Calculated properties

## CoAg [P-6m2]
LDA results
remark: another spin order may be lower
net magnetisation per formula unit: 1.68 μ_B

## In3V2As3 [#155]
PBE results
remark: another spin order may be lower
net magnetisation per formula unit: 4.30 μ_B

## NbO2(OCN) [#11]
rev-vdW-DF2 results
net magnetisation per formula unit: 0.00 μ_B

## Cd2SeS [#156]
r²SCAN results
net magnetisation per formula unit: 0.00 μ_B

## Mn2C [#58]
r²SCAN-L results
net magnetisation per formula unit: 4.86 μ_B

## Ra2MgMoO6 [#186]
r²SCAN+rVV10 results
net magnetisation per formula unit: 0.00 μ_B

## B2SeS2 [#9]
r²SCAN+rVV10 results
net magnetisation per formula unit: 0.00 μ_B

## Cs2CaBr4 [#55]
r²SCAN+rVV10 results
net magnetisation per formula unit: 0.00 μ_B

## nickelous oxide (NiO) [#225]
LDA results
net magnetisation per formula unit: 0.00 μ_B

## Sr3LaTa3O12 [#160]
HSE06 results
net magnetisation per formula unit: 0.00 μ_B

## vaterite lutetium orthoborate [#15]
r²SCAN0 results
net magnetisation per formula unit: 0.00 μ_B

## CsK2TcO4 [#121]
r²SCAN results
net magnetisation per formula unit: 0.00 μ_B

## La3CrO [#221]
LAK results
remark: another spin order may be lower
net magnetisation per formula unit: 3.71 μ_B

## Cs2Sr2S3 [#166]
optB86b-vdW results
net magnetisation per formula unit: 0.00 μ_B

## Sr2RuO5 [#62]
r²SCAN results
net magnetisation per formula unit: 0.00 μ_B

## RbGaSnTe4 [#125]
r²SCAN+rVV10 results
net magnetisation per formula unit: 0.00 μ_B

## Mn2CoAl2B2 [#65]
r²SCAN results
net magnetisation per formula unit: 0.00 μ_B

## Sc3HfCN4 [#65]
r²SCAN results
net magnetisation per formula unit: 0.00 μ_B

## PtRh4Au4 [I4/mmm]
PBEsol results
remark: another spin order may be lower
net magnetisation per formula unit: 2.45 μ_B

## diindium pentatelluride(I)
r²SCAN+rVV10 results
net magnetisation per formula unit: 0.00 μ_B

## yttrium digermanate (Y2Ge2O7) [#12]
HSE06 results
net magnetisation per formula unit: 0.00 μ_B

## Pd4P [#114]
r²SCAN results
net magnetisation per formula unit: 0.00 μ_B

## Heusler Cu2TiIn
r²SCAN+rVV10 results
net magnetisation per formula unit: 0.00 μ_B

## Si2OI6 [#148]
r²SCAN results
net magnetisation per formula unit: 0.00 μ_B

## Cr5Si3B [#193]
PBE results
net magnetisation per formula unit: 3.19 μ_B

## La2Cu2Ti3O10 [Cmce]
HSE06 results
net magnetisation per formula unit: 0.00 μ_B

## CaYTi4Si2 [#38]
r²SCAN results
net magnetisation per formula unit: 0.00 μ_B

## Cs2AgTiF6 [Fm-3m]
RPBE results
remark: another spin order may be lower
net magnetisation per formula unit: 1.0 μ_B

## LuNi3Ge2 [#191]
PBE results
net magnetisation per formula unit: 0.00 μ_B

## NaTaO2 [#194]
r²SCAN results
net magnetisation per formula unit: 0.00 μ_B

## Ag2CdSnTe4 [#82]
HSE06 results
net magnetisation per formula unit: 0.00 μ_B

## dimagnesium silicate (Mg2SiO4) [#1]
r²SCAN results
net magnetisation per formula unit: 0.00 μ_B